{"formula": "VBa₂Si₂O₈", "sg": "P4bm", "xc": "r²SCAN+U and HSE06", "ωLO,max [cm⁻¹]": 1095}
{"formula": "MoSrF₇", "sg": "P2₁", "xc": "r²SCAN+U and HSE06", "ωLO,max [cm⁻¹]": 682}
{"formula": "HgBaO₂", "sg": "R-3m", "xc": "r2SCAN meta-GGA", "ωLO,max [cm⁻¹]": 707}
{"formula": "CaMg5S6", "sg": "C2/m", "xc": "r2SCAN meta-GGA", "ωLO,max [cm⁻¹]": 406}
{"formula": "Ca₃SiO₅", "sg": "P6₃mc", "xc": "r2SCAN meta-GGA", "ωLO,max [cm⁻¹]": 994}
{"formula": "PtS₂", "sg": "R-3m", "xc": "r²SCAN and r²SCAN+rVV10", "ωLO,max [cm⁻¹]": 338}
{"formula": "Sc₄N₂S₃", "sg": "C2/m", "xc": "r2SCAN meta-GGA", "ωLO,max [cm⁻¹]": 795}
{"formula": "InSeO₃F", "sg": "P2₁/m", "xc": "r2SCAN meta-GGA", "ωLO,max [cm⁻¹]": 879}
{"formula": "erniggliite (SnTl₂As₂S₆)", "xc": "r²SCAN and r²SCAN+rVV10", "ωLO,max [cm⁻¹]": 406}
{"formula": "GaScO₃", "sg": "C2/c", "xc": "r2SCAN meta-GGA", "ωLO,max [cm⁻¹]": 775}
{"formula": "EuNaAsS₄", "sg": "Ama2", "xc": "PBEsol+U", "ωLO,max [cm⁻¹]": 414}
{"formula": "Ca₁₁C₂N₁₀", "sg": "P4₂/mnm", "xc": "r2SCAN meta-GGA", "ωLO,max [cm⁻¹]": 2085}
{"formula": "In₂Ge₂O₇", "sg": "Fd-3m", "xc": "r2SCAN meta-GGA", "ωLO,max [cm⁻¹]": 743}
{"formula": "Co₃As₂O₈", "sg": "P2₁/c", "xc": "r²SCAN+U and HSE06", "ωLO,max [cm⁻¹]": 919}
{"formula": "Sr2Zn2O2TeS", "sg": "P3m1", "xc": "r2SCAN meta-GGA", "ωLO,max [cm⁻¹]": 601}
{"formula": "C₆H₈N₂NiO₄S", "sg": "Cmcm", "xc": "r²SCAN+rVV10 and HSE06", "ωLO,max [cm⁻¹]": 3501}
{"formula": "double perovskite OsYBa₂O₆", "xc": "r²SCAN and HSE06", "ωLO,max [cm⁻¹]": 724}
{"formula": "K3CoF6", "sg": "C2/m", "xc": "r²SCAN+U and HSE06", "ωLO,max [cm⁻¹]": 556}
{"formula": "VMoO5", "sg": "Cm", "xc": "r²SCAN+U+rVV10 and HSE06", "ωLO,max [cm⁻¹]": 1069}
{"formula": "MoSiP₃O₁₁", "sg": "R-3c", "xc": "r²SCAN+U and HSE06", "ωLO,max [cm⁻¹]": 1308}
{"formula": "Ga5As2PS3", "sg": "Pmm2", "xc": "r2SCAN meta-GGA", "ωLO,max [cm⁻¹]": 435}
{"formula": "CrSnSbO6", "sg": "P42nm", "xc": "r²SCAN+U and HSE06", "ωLO,max [cm⁻¹]": 785}
{"formula": "Ga₂GeS", "sg": "I-42d", "xc": "r2SCAN meta-GGA", "ωLO,max [cm⁻¹]": 313}
{"formula": "AlGaZn₃Se₆", "sg": "R3", "xc": "r2SCAN meta-GGA", "ωLO,max [cm⁻¹]": 363}